r²SCAN run on LaO6TiV [P3] finished: electron effective mass = 18.00 electron masses
r²SCAN run on chalcopyrite ZnGeP2 [I-42d], -1.5% biaxial strain in the (110) plane, other dimensions held finished: electron effective mass = 0.36 electron masses